| crystal | symmetry | case | method | remark | result |
|---|---|---|---|---|---|
| AgCrP2S6 | P2/c | - | r2SCAN+rVV10 shifted to the HSE06 gap | - | refractive index n for 589 nm light polarised nearly normal to the b–c plane 2.57; refractive index at 589 nm for light polarized along b 3.26; RI at 589 nm (3° from the c axis) 3.32 |
| CuPt-ordered GaInSb2(11-20) | - | d_slab = 4.5 Å | DFT-PBEsol | - | conduction band minimum below the vacuum level 3.9 eV |
| AgIn4Sc5 | P4/mmm | - | DFT-r2SCAN | - | net magnetization 0.008 T; spin polarization P at the Fermi energy 4 % |
| ScRu2P2 | I4/mmm | (001) surface | DFT-r2SCAN | - | work function 2.6 eV |
| BiIn2O8Sb | Cmmm | evaluated at temperature T = 600 K | DFT-r2SCAN | - | frequency at 50% cumulative lattice thermal conductivity 73 cm-1; frequency at 90% cumulative lattice thermal conductivity 207 cm-1 |
| CrFeRh6 | P4/mmm | - | DFT-r2SCAN | - | bulk elastic modulus 238 GPa |
| PdPtSi2 | R3m | - | DFT-HSE06 | - | electronic density of states near the Fermi level (within about 0.2 eV) 0.311 states/eV per atom; mean Fermi speed 6.017 10⁵ m/s |
| Cs2F4Mg | I4/mmm | - | DFT-r2SCAN | - | hull distance 3 meV per atom; cohesive energy of the solid 4.28 eV atom⁻¹; density 4.72 g/cm3 |
| Co2Cu3Pt | P-6m2 | - | DFT-PBEsol | - | bulk elastic modulus 204 GPa |
| Ge3Os2 | Pbcn | - | DFT-HSE06 | - | theoretical minimum direct band gap 1.28 eV; theoretical SOC-corrected band gap 1.18 eV |
| In3IrMg2 | P6_3/mmc | - | DFT-r2SCAN | - | iridium 5d density of states at the Fermi energy per eV per iridium atom 0.57; indium 5s density of states at the Fermi energy per eV per indium atom 0.066; indium 5p density of states at the Fermi energy per eV per indium atom 0.42 |
| Bi3CuZr5(11-20) | P6_3/mcm | - | DFT-r2SCAN | - | work function 3.9 eV |
| AlCaGa | C2/m | - | DFT-r2SCAN | - | E_form -0.5 eV atom⁻¹ |
| P-4m2 Si3Ge(110) [diamond structure (100)] on I-42d ZnSnP2(100) | - | - | r2SCAN+rVV10 | - | shortest interatomic distance across the interface 2.33 Å |
| AsCa3Sb | Pmmn | - | r2SCAN + spin-orbit coupling | The undoped crystal's own electrons and holes change the coefficient by 10 μV/K or more up to 10¹⁸ per cm³ at 900 K, and the second set's often at heavier doping and lower temperature too. Those values hang on the gap, and on giving electrons and holes the same relaxation time. r2SCAN usually makes a gap too narrow. HSE06 gives these bands a gap of 1.19 eV | relaxation-time-normalized electrical conductivity of the undoped crystal parallel to the a axis at 600 K 0.00026 ×10¹⁸ per Ω m s; relaxation-time-normalized electrical conductivity of the undoped crystal parallel to the a axis at 900 K 0.013 ×10¹⁸ per Ω m s; intrinsic σ/τ along b at 600 K 0.00038 ×10¹⁸ per Ω m s; intrinsic σ/τ along b at 900 K 0.017 ×10¹⁸ per Ω m s; c-axis electrical conductivity per relaxation time σ/τ of the undoped material at 600 K 0.00023 ×10¹⁸ per Ω m s; c-axis electrical conductivity per relaxation time σ/τ of the undoped material at 900 K 0.013 ×10¹⁸ per Ω m s |
| AlGaMgO4 | P4_122 | - | r2SCAN shifted to the HSE06 gap | - | long-wavelength index of refraction 1.75; electronic part of the relative permittivity (ε_el) 3.05; n(589 nm) 1.76; birefringence in the long-wavelength limit 0.001; birefringence (λ = 589 nm) 0.001; Abbe value 63 |